DFT results

Q: What does DFT (r2SCAN) give for orthorhombic Au1 La2 Ni2(010) (No. 65)?
A: The E$_{ads}$(F) from r2SCAN is -2.044 eV.

Task: estimate the DFT (r2SCAN) result for tetragonal Al2 Ru3(105) (No. 139) (slab: large).
Answer: E$_{ads}$(F) from r2SCAN -1.09 eV